DFT results

Within PET-OMAD-S+D3(BJ) (machine-learned potential), Al2PSb (space group P-4m2) is found to have a unit-cell volume of 94.93 Å³ and a number of formula units Z of 1. CuSO$_4$ (space group C2/c) was studied in r2SCAN, where its unit-cell volume (24 atoms) equals 304.2 Å³. AlScO$_3$ (space group R3c) was studied in PBEsol, where its unit-cell volume (hexagonal axes, Z = 6) equals 294.2 Å³. Within HSE06, BaZrB$_2$O$_6$ (space group R-3c) is found to have a unit-cell volume (hexagonal axes, 60 atoms) of 791.4 Å³ and a volume per atom of 13.19 Å³.